Computed values

monoclinic Ga$_{2}$O$_{3}$, nickel interstitial; r2SCAN with HSE06 band edges (remark: further charges may be stable); unpaired electron count at charge +4 0.00; unpaired electron count at charge +3 3; unpaired electron count at charge +1 1; unpaired electron count at charge 0 0.00
KNa$_{2}$VF$_{6}$ (#14); r2SCAN+U; site-projected magnetic moment of V 1.53 μB
Cs$_{2}$TlUCl$_{8}$ (#10); HSE06; largest sphere-integrated U moment magnitude 1.07 μB
C14 Laves phase ScTc$_{2}$ (#194); r²SCAN; V/N 16.8 Å3/atom
Ca$_{5}$(PO$_{4}$)$_{3}$Br (#176); r²SCAN; ε$_{∞}$ 2.94; ionic dielectric constant ε$_{ion}$ 7.04; refr. index 1.71; birefringence 0.015; normal-incidence reflectivity from ε$_{∞}$ 0.069; electronic polarizability volume 26.1 Å³ per formula unit [measured: refractive index 1.694 (apatite, at 589 nm, along c)]
Ag$_{4}$SF (#2); r²SCAN; electric field gradient V$_{zz}$ at S 4.00 ×10²¹ V/m²; EFG asymmetry (S) 0.90; absolute value of eQV_zz/h at the sulfur nucleus 6.71 MHz; max. NQR freq. (S) 3.79 MHz; electric field gradient V$_{zz}$ at F 3.42 ×10²¹ V/m²; EFG asymmetry (F) 0.30
KScO2 (R-3m), self-trapped hole; r²SCAN; E$_{ST}$ 0.43 eV; level position above the VBM 1.46 eV; lattice distortion energy 1.03 eV
HfTi$_{2}$Al$_{5}$ (#139); r²SCAN; electric field gradient V$_{zz}$ at Hf -1.62 ×10²¹ V/m²; EFG asymmetry (Hf) 0.00; absolute value of eQV_zz/h at the hafnium nucleus 132 MHz; max. NQR freq. (Hf) 28.3 MHz; electric field gradient V$_{zz}$ at Ti 2.48 ×10²¹ V/m²; EFG asymmetry (Ti) 0.00
Ti2Mn2Ir2GaSi (P-4m2); r²SCAN; absolute value of eQV_zz/h at the gallium nucleus 3.87 MHz; max. NQR freq. (Ga) 1.95 MHz; electric field gradient V$_{zz}$ at Si 0.17 ×10²¹ V/m²; EFG asymmetry (Si) 0.42
Bi$_{2}$InGaO$_{6}$ (#14); r²SCAN; V/N 12.7 Å3/atom
Y$_{2}$O$_{2}$Te (#139), -1% biaxial strain in the (110) plane; r²SCAN (remark: doubtful); m$_{e}$* 1.79 m_0
double perovskite Sr$_{2}$NiUO$_{6}$; r2SCAN+U; magnetization M 0.00 Bohr magnetons per atom